DFT results

We ran r2SCAN+U on AgCu$_2$F$_6$ (space group C2/m, monoclinic) and found that its E$_{form}$ is -1.68 eV atom⁻¹.

We ran r2SCAN on Sc$_2$CuAg (space group P4/mmm, tetragonal) and found that its E$_{form}$ is -0.28 eV atom⁻¹.

When Mn$_2$As$_2$Se$_5$ (space group P$\bar{1}$, triclinic) is calculated with r2SCAN+rVV10, the E$_{form}$ is -0.45 eV atom⁻¹.

When ordered Mg$_{0.2}$Cd$_{0.8}$Cu (space group P4/mmm, tetragonal) is calculated with r2SCAN, the E$_{form}$ is 0.03 eV atom⁻¹.

When LaZnSi (space group P63/mmc) is calculated with r2SCAN, the E$_{form}$ is -0.73 eV atom⁻¹.

We ran AM05 on TaCr$_3$Al$_2$C$_2$ (space group P3m1, trigonal) and found that its E$_{form}$ is -0.24 eV atom⁻¹.

When HfPt5 (space group Cmmm) is calculated with HSE06, the E$_{form}$ is -0.87 eV atom⁻¹.

When LiSe (space group Immm, orthorhombic) is calculated with PET-MAD-S 1.6 (machine-learned potential), the E$_{form}$ is -0.95 eV atom⁻¹.